DFT results

Within DFT-LDA, LaY2InN in P4/mmm is found to have a unit-cell volume (Z = 1) of 112.6 Å³. Within GGA-PBEsol, HfSn2GeO8 in Pmmm is found to have a conventional cell volume of 139.7 Å³ and a number of atoms in the cell of 12. Within r2SCAN meta-GGA, Fe6CoGe in R-3m is found to have a cell volume (hexagonal axes) of 283.7 Å³ and a number of formula units Z of 3. Within GGA-PBE, NiAs-type NiBi is found to have a unit cell volume of 79.56 Å³ and a number of atoms in the cell of 4. Within r2SCAN+D4, LiNb3O6 in Immm is found to have a cell volume V of 463.6 Å³, a number of formula units Z of 4 and a volume per atom of 11.59 Å³. Cd4ZnS5 in Cmc21 was studied in r2SCAN meta-GGA, where its unit-cell volume equals 963.6 Å³ and its number of formula units Z equals 4. Within GGA-PBEsol, InNa2AgO2 in I4mm is found to have a volume of the conventional unit cell (Z = 2) of 202.3 Å³. La2YP2 in P4/mbm was studied in r2SCAN meta-GGA, where its cell volume V (10 atoms) equals 257.4 Å³. Within r2SCAN meta-GGA, A15 Ta3Pt is found to have a unit cell volume of 138.1 Å³, a number of formula units Z of 2 and a volume per atom of 17.27 Å³. Within SevenNet-l3i5 (machine-learned potential), Bi4PO4I in C2/m is found to have a volume of the unit cell (Z = 2) of 409.3 Å³. Within HSE06 hybrid DFT, NdCuOTe in P4/nmm is found to have a cell volume of 159.7 Å³ and a number of atoms in the cell of 8. W4C2SiGe in P-6m2 was studied in rSCAN, where its cell volume equals 104.1 Å³ and its number of atoms in the cell equals 8. Sr2LaSi5 in Cmcm was studied in r2SCAN+rVV10, where its cell volume (Z = 4) equals 743.7 Å³. PbHg3S4 in R3m was studied in MACE-MPA-0 (machine-learned potential), where its unit-cell volume (hexagonal axes, Z = 3) equals 700.6 Å³. ScRu3C in Pm-3m was studied in r2SCAN+rVV10, where its unit-cell volume equals 66.25 Å³, its number of formula units Z equals 1 and its volume per atom equals 13.25 Å³. TaNi2In in Fm-3m was studied in PET-OMAD-S (machine-learned potential), where its unit-cell volume equals 226.8 Å³ and its number of atoms in the cell equals 16.